{"formula": "InScO3", "sg": "P3m1", "xc": "MACE-MPA-0 (machine-learned potential)", "cell volume (Z = 1) [Å³]": 61.03, "volume per atom [Å³]": 12.21}
{"formula": "Mg2ZnN2", "sg": "C2/c", "xc": "HSE06", "unit cell volume (Z = 4) [Å³]": 232.6, "volume per atom [Å³]": 11.63}
{"formula": "SrGdBi", "sg": "I4/mmm", "xc": "r2SCAN+rVV10", "unit cell volume [Å³]": 415.1, "number of formula units Z": 4, "volume per atom [Å³]": 34.59}
{"formula": "Sc3Ga2N5", "sg": "Immm", "xc": "PBE", "unit cell volume [Å³]": 216.2, "number of formula units Z": 2}
{"formula": "InGeTe", "sg": "R-3m", "xc": "PBEsol", "unit cell volume (hexagonal axes) [Å³]": 554.2, "number of formula units Z": 6}
{"formula": "Lu3InO6", "sg": "R-3", "xc": "PBEsol", "unit cell volume (hexagonal axes, Z = 6) [Å³]": 822.1, "volume per atom [Å³]": 13.70}
{"formula": "IrPd", "sg": "R-3m", "xc": "vdW-DF2", "cell volume (hexagonal axes) [Å³]": 97.44, "number of atoms in the cell": 6}
{"formula": "V8Pt", "sg": "I4/mmm", "xc": "r2SCAN", "conventional cell volume (Z = 2) [Å³]": 240.8}
{"formula": "Ba2In2O5", "sg": "Ima2", "xc": "MACE-MPA-0 (machine-learned potential)", "unit cell volume (36 atoms) [Å³]": 640.5}
{"formula": "SrB2OF6", "sg": "C2/c", "xc": "PBE", "conventional cell volume [Å³]": 492.8, "number of atoms in the cell": 40}
{"formula": "SrAuAg", "sg": "P-6m2", "xc": "PET-OMat-S (machine-learned potential)", "unit-cell volume [Å³]": 80.22, "number of atoms in the cell": 3, "volume per atom [Å³]": 26.74}
{"formula": "PdZn", "sg": "R-3m", "xc": "LDA", "conventional cell volume (hexagonal axes) [Å³]": 82.72, "number of formula units Z": 3, "volume per atom [Å³]": 13.79}
{"formula": "SrPb2O2Cl2", "sg": "C2/m", "xc": "HSE06+D3", "unit cell volume (14 atoms) [Å³]": 325.2}
{"formula": "Ti3ON3", "sg": "I-43m", "xc": "r2SCAN", "unit-cell volume (Z = 8) [Å³]": 596.4, "volume per atom [Å³]": 10.65}
{"formula": "AgFeS2", "sg": "R3m", "xc": "r2SCAN", "cell volume (hexagonal axes, 12 atoms) [Å³]": 251.3}
{"formula": "Ga2Al4AsPSb4", "sg": "P3m1", "xc": "PET-OMAD-S+D3(BJ) (machine-learned potential)", "cell volume V [Å³]": 305.1, "number of formula units Z": 1}
{"formula": "Na2Cu(SeO4)2", "sg": "P-1", "xc": "r2SCAN+U", "volume of the unit cell (Z = 1) [Å³]": 185.8}
{"formula": "PbSnMo2S6", "sg": "Pc", "xc": "r2SCAN", "unit-cell volume (20 atoms) [Å³]": 443.4}
{"formula": "HfVB2", "sg": "Pmn2_1", "xc": "PET-OMat-S (machine-learned potential)", "unit cell volume [Å³]": 88.35, "number of formula units Z": 2}
{"formula": "HfGaSb", "sg": "P4/nmm", "xc": "OFR2", "unit-cell volume (6 atoms) [Å³]": 124.2}
{"formula": "BaSrCl4", "sg": "P4/mmm", "xc": "r2SCAN", "unit cell volume [Å³]": 184.2, "number of formula units Z": 1}
{"formula": "V2MnRu3", "sg": "P4/mmm", "xc": "HSE06", "remark": "not the ground state", "unit cell volume [Å³]": 81.89, "number of formula units Z": 1, "volume per atom [Å³]": 13.65}
{"formula": "MgCl6", "sg": "C2/m", "xc": "r2SCAN+rVV10", "cell volume [Å³]": 343.8, "number of formula units Z": 2}
{"formula": "Cu2ZnB2S5", "sg": "C2", "xc": "HSE06", "volume of the unit cell [Å³]": 344.6, "number of formula units Z": 2}
{"formula": "zinc-blende ZnO", "xc": "LDA", "volume of the conventional unit cell (Z = 4) [Å³]": 90.82}
{"formula": "MnNi7", "sg": "Fm-3m", "xc": "HSE06", "unit cell volume (32 atoms) [Å³]": 362.1}
{"formula": "Cs2CdPbO4", "sg": "P1", "xc": "r2SCAN", "volume of the unit cell [Å³]": 437.4, "number of atoms in the cell": 24}
{"formula": "TiWNiSi3", "sg": "Amm2", "xc": "PBEsol", "unit cell volume (12 atoms) [Å³]": 159.8, "volume per atom [Å³]": 13.32}
{"formula": "NbRuIrCu", "sg": "Pmmm", "xc": "LDA", "cell volume (4 atoms) [Å³]": 54.81}
{"formula": "ScFeGe", "sg": "P-62m", "xc": "PBEsol", "unit cell volume (9 atoms) [Å³]": 133.4}
{"formula": "Y3Au7In2", "sg": "I4/mmm", "xc": "r2SCAN", "unit-cell volume [Å³]": 495.6, "number of formula units Z": 2, "volume per atom [Å³]": 20.65}
{"formula": "anti-CdI2-type Ti2O", "sg": "P-3m1", "xc": "PBE", "unit cell volume (Z = 1) [Å³]": 36.93, "volume per atom [Å³]": 12.31}